Computed values

- Al3Ga2Sc [P-4m2]: DFT-PBEsol unit cell volume (6 atoms) 106.4 Å³
- Ga2SrP2 [P63/mmc]: r2SCAN0 unit cell volume (10 atoms) 221.2 Å³